Computed values

Compound, Space group, Functional, Result
AlIn₇N₈, No. 38, DFT (r2SCAN), cell volume 475.5 Å³; number of formula units Z 2
I₆TeTl₂, No. 14, optB86b-vdW, unit cell volume (18 atoms) 720.2 Å³
Cl₄PdRb₂, No. 123, DFT (PBE), unit cell volume 240.1 Å³; number of atoms in the cell 7; volume per atom 34.30 Å³
AuGaZr, No. 187, PET-MAD-S 1.6 (machine-learned potential), cell volume (Z = 2) 111.5 Å³
Hf₃InN₂, No. 194, DFT (r2SCAN), unit cell volume (12 atoms) 179.8 Å³
Mg5ZnSe3Te3, P3m1, DFT (r2SCAN), conventional cell volume 348.3 Å³; number of formula units Z 1
La₂O₆ScTi, No. 123, SevenNet-l3i5 (machine-learned potential), conventional cell volume (10 atoms) 129.9 Å³; volume per atom 12.99 Å³
ordered Sn₀.₅Ge₀.₅O₂, No. 14, DFT (PBEsol), cell volume (12 atoms) 118.5 Å³
O₄Ti₇Zr, No. 156, SevenNet-l3i5 (machine-learned potential), unit cell volume 152.6 Å³; number of formula units Z 1; volume per atom 12.72 Å³
Al₂Cu₃FeTi₂, No. 224, DFT (r2SCAN), unit cell volume 212.2 Å³; number of formula units Z 2
As₂Ga₈P₅Sb, No. 160, GFN1-xTB (tight binding), unit-cell volume (hexagonal axes) 1132 Å³; number of formula units Z 3
Tl2AsBi, I-42d, DFT-LDA, volume of the unit cell 544.0 Å³; number of atoms in the cell 16
Ca2SO, P4/mmm, PET-MAD-S 1.6 (machine-learned potential), unit cell volume 75.97 Å³; number of atoms in the cell 4; volume per atom 18.99 Å³
CuPt-ordered AsIn₂P, -, DFT (r2SCAN), unit cell volume (hexagonal axes) 325.2 Å³; number of formula units Z 3; volume per atom 27.10 Å³
Cl₃Hg₈IN₄, No. 164, DFT (r2SCAN), conventional cell volume (16 atoms) 433.4 Å³
Co₂Fe₃Sc, No. 191, DFT (r2SCAN), volume of the unit cell 81.90 Å³; number of atoms in the cell 6; volume per atom 13.65 Å³